Calculations on anatase (TiO2) with WC yield a unit-cell volume (Z = 4) of 136.1 Å³. Calculations on HfTiPt2S8 [No. 12] with PET-MAD-S 1.6 (machine-learned potential) yield a unit-cell volume of 496.4 Å³ and a number of atoms in the cell of 24. With r2SCAN, we obtain for CsCl-type SrS a cell volume (Z = 1) of 48.70 Å³ and a volume per atom of 24.35 Å³. With MACE-MPA-0 (machine-learned potential), we obtain for LiHg2BSe4 [No. 82] a conventional cell volume (16 atoms) of 382.2 Å³. Calculations on γ-MnO2 [No. 12] with r2SCAN+U yield a unit cell volume (18 atoms) of 174.4 Å³. Calculations on MgMnO3 [Cmcm] with r2SCAN (remark: not the ground state) yield a volume of the unit cell of 270.1 Å³ and a number of atoms in the cell of 20. With r2SCAN, we obtain for Cs2PbCdBr5Cl [Pmmm] a unit cell volume of 373.8 Å³ and a number of atoms in the cell of 10. With r2SCAN, we obtain for RuWCN [No. 156] a cell volume V (Z = 2) of 81.62 Å³. With r2SCAN, we obtain for Mn7GaN2 [P4/mmm] a unit-cell volume (Z = 1) of 124.6 Å³. With MACE-MPA-0 (machine-learned potential), we obtain for WVO4 [No. 65] (remark: doubtful: it relaxed to a cell whose proportions differ from the given one's by over 8%) a unit cell volume of 138.6 Å³ and a number of formula units Z of 2. Calculations on CH5N5O [No. 43] with r2SCAN+rVV10 yield a conventional cell volume of 1659 Å³ and a number of atoms in the cell of 192. With r2SCAN, we obtain for Rh3AuGa2 [No. 123] a cell volume V (6 atoms) of 85.68 Å³.